DFT results

With DFT-PBE, we obtain for monoclinic Al1 Ga1 N2 (Cm) a unit-cell volume of 179.2 Å³ and a number of formula units Z of 4.
With PET-OMat-S (machine-learned potential), we obtain for Cd2SnSTeSe (Cmcm) a unit-cell volume of 618.5 Å³, a number of formula units Z of 4 and a volume per atom of 25.77 Å³.
Calculations on tetragonal As2 Cs1 Mg2 Na1 (P4mm) with optPBE-vdW yield a unit-cell volume of 176.8 Å³ and a number of formula units Z of 1.
Calculations on Ag2TeI4 (I4/m) with AM05 yield a unit-cell volume of 554.3 Å³ and a number of atoms in the cell of 14.
With RPBE, we obtain for tetragonal yttrium tantalate (P4̄m2) a unit-cell volume of 72.03 Å³ and a number of atoms in the cell of 6.
With DFT-PBE, we obtain for cubic B1 Co2 Nb4 (Fd3̄m) a unit-cell volume of 1648 Å³ and a number of atoms in the cell of 112.
Calculations on hexagonal diplatinum silicide (P6₃/mmc) with DFT-PBE yield a unit-cell volume of 91.06 Å³ and a number of formula units Z of 2.
With vdW-DF3-opt1, we obtain for Cu2C2N2TeSe (P3m1) a unit-cell volume (16 atoms) of 339.4 Å³.
Calculations on YSc4AlN6 (C2/m) with r²SCAN+D3(BJ) yield a unit-cell volume of 273.7 Å³, a number of atoms in the cell of 24 and a volume per atom of 11.41 Å³.
Calculations on cubic Ga1 N1 Y3 (Pm3̄m) with DFT-PBEsol yield a unit-cell volume (Z = 1) of 103.4 Å³ and a volume per atom of 20.67 Å³.
Calculations on hexagonal Lu1 Na1 O2 (P6₃/mmc) with r²SCAN+D3(BJ)-ATM yield a unit-cell volume of 104.8 Å³ and a number of atoms in the cell of 8.
Calculations on rhombohedral Cd4 S6 Se1 Zn3 (R3m) with MACE-MPA-0 (machine-learned potential) yield a unit-cell volume (hexagonal axes, Z = 3) of 1012 Å³ and a volume per atom of 24.09 Å³.
With r²SCAN+U, we obtain for rhombohedral Co1 F6 Sn1 (R3̄) a unit-cell volume (hexagonal axes, 24 atoms) of 321.4 Å³ and a volume per atom of 13.39 Å³.
Calculations on bcc iron (Im3̄m) with DFT (r2SCAN) yield a unit-cell volume of 23.54 Å³, a number of atoms in the cell of 2 and a volume per atom of 11.77 Å³.
Calculations on tetragonal O5 Sn1 W1 (I4mm) with PW91 yield a unit-cell volume of 270.2 Å³ and a number of atoms in the cell of 14.
With PET-OMat-S (machine-learned potential), we obtain for orthorhombic Ge1 Pt1 Si1 Ti2 (Pmc2₁) a unit-cell volume of 154.6 Å³ and a number of formula units Z of 2.
With DFT (LDA), we obtain for tetragonal ordered PbS₀.₈Se₀.₂ (I4/mmm) a unit-cell volume (20 atoms) of 508.6 Å³ and a volume per atom of 25.43 Å³.
Calculations on monoclinic Al1 Ca4 Ga1 Ir2 Rh2 (C2) with r²SCAN+D3(BJ)-ATM yield a unit-cell volume of 402.3 Å³, a number of formula units Z of 2 and a volume per atom of 20.11 Å³.
With r²SCAN+rVV10, we obtain for orthorhombic Ca1 Ru1 Sb2 Te6 (Pmc2₁) a unit-cell volume (20 atoms) of 598.6 Å³.
With DFT (r2SCAN), we obtain for trigonal ordered Mg₀.₅Hg₀.₅Te (P3m1) a unit-cell volume of 277.4 Å³ and a number of atoms in the cell of 8.
With DFT (r2SCAN), we obtain for LiPSe2 (Pc) a unit-cell volume of 344.5 Å³ and a number of atoms in the cell of 16.
Calculations on orthorhombic Lu7 Ni2 Te2 (Imm2) with r²SCAN+rVV10 yield a unit-cell volume of 527.3 Å³ and a number of formula units Z of 2.
With DFT (r2SCAN), we obtain for tetragonal Hf4 P5 (I4/m) a unit-cell volume of 350.8 Å³ and a number of atoms in the cell of 18.
With DFT (r2SCAN), we obtain for cubic Co1 Fe2 Pd1 (Fm3̄m) a unit-cell volume of 205.3 Å³ and a number of formula units Z of 4.
With SevenNet-0 (machine-learned potential), we obtain for orthorhombic Ba1 Cu2 O3 (Cmmm) a unit-cell volume (12 atoms) of 185.4 Å³.
With DFT (r2SCAN), we obtain for tetragonal C4 Mo1 Ta4 (I4/m) a unit-cell volume (18 atoms) of 214.2 Å³.
With DFT (r2SCAN), we obtain for cubic Au1 In1 Nb6 (Pm3̄) a unit-cell volume of 145.4 Å³, a number of formula units Z of 1 and a volume per atom of 18.18 Å³.
With DFT-PBEsol, we obtain for orthorhombic H4 Pb1 (Cmcm) a unit-cell volume of 229.9 Å³ and a number of atoms in the cell of 20.
With PET-OMat-S (machine-learned potential), we obtain for monoclinic ordered IrPdGe₀.₂₅Si₁.₇₅ (Pm) a unit-cell volume (16 atoms) of 240.1 Å³.
With DFT (r2SCAN), we obtain for Ba4Y2Au2ThO8 (C2/m) a unit-cell volume (34 atoms) of 690.2 Å³.
Calculations on tetragonal Sb4 Sc5 Te1 (I4/m) with AM05 yield a unit-cell volume of 489.8 Å³ and a number of atoms in the cell of 20.
With DFT (r2SCAN), we obtain for trigonal F6 Na2 Pu1 (P3̄) a unit-cell volume of 226.4 Å³ and a number of atoms in the cell of 18.